Calculated properties

We ran PBE on GdInBi intermetallic (P4/nmm) and found that its magnetic moment per formula unit is 0.00 μB.
When α-MnAs is calculated with PBEsol, the magnetic moment per formula unit is 2.45 μB.
We ran r2SCAN on titanium copper germanide (TiCuGe) (P-62m) and found that its magnetic moment per formula unit is 0.00 μB.
When Sn2Nb3O9 (I23) is calculated with r2SCAN, the magnetic moment per formula unit is 0.93 μB.
When strontium gold oxide (SrAuO2) (C2/m) is calculated with r2SCAN, the magnetic moment per formula unit is 0.00 μB.
We ran PBEsol+SOC on DyCoGa5 intermetallic (P4/mmm) (remark: other calculations of this phase find no net moment) and found that its magnetic moment per formula unit is 4.46 μB.
When TiBr2 (Fm-3m) is calculated with r2SCAN (remark: another spin order may be lower), the magnetic moment per formula unit is 2.00 μB.
We ran r2SCAN on Y6FeGa2 intermetallic (P-62m) and found that its magnetic moment per formula unit is 0.00 μB.
We ran r2SCAN on yttrium gold fluoride (YAuF6) (P21/c) and found that its magnetic moment per formula unit is 0.00 μB.
When MnNiSn (F-43m) is calculated with HSE06, the magnetic moment per formula unit is 3.92 μB.
We ran rMS-RPBEl on manganese nitride (Mn3N) (P6322) (remark: other calculations of this phase find no net moment) and found that its magnetic moment per formula unit is 8.82 μB.
We ran r2SCAN on beta-UO2(SO4) (P21/c) and found that its magnetic moment per formula unit is 0.00 μB.
We ran r2SCAN on PaRe2 intermetallic (I41/amd) and found that its magnetic moment per formula unit is 0.00 μB.
When Pr2Fe2O3Se2 (I4/mmm) is calculated with r2SCAN (remark: other calculations of this phase find no net moment), the magnetic moment per formula unit is 11.99 μB.
We ran r2SCAN on nickel platinum antimonide (Ni9Pt2Sb) (P4/mmm) and found that its magnetic moment per formula unit is 5.81 μB.
When cadmium manganese oxide (CdMn4O5) (R-3m) is calculated with r²SCAN+U, the magnetic moment per formula unit is 0.00 μB.
We ran r2SCAN on ZrTa3C3As2 (P2/m) and found that its magnetic moment per formula unit is 0.00 μB.
When Ni2RhAl3 intermetallic (P4/mmm) is calculated with r2SCAN, the magnetic moment per formula unit is 0.00 μB.
When yttrium magnesium oxide (Y4Mg3O9) (R32) is calculated with r2SCAN, the magnetic moment per formula unit is 0.00 μB.
When AgGeF5 (C2/c) is calculated with r2SCAN, the magnetic moment per formula unit is 0.00 μB.
We ran r²SCAN+rVV10 on scandium telluride (Sc7Te10) (P21/m) and found that its magnetic moment per formula unit is 0.00 μB.
We ran r2SCAN on LiLa2SbO6 (P21/c) and found that its magnetic moment per formula unit is 0.00 μB.
We ran r2SCAN on rubidium scandium molybdenum oxide (RbScMo2O8) (P-3m1) and found that its magnetic moment per formula unit is 0.00 μB.
When CsRbNpO4 (I4mm) is calculated with r2SCAN, the magnetic moment per formula unit is 0.00 μB.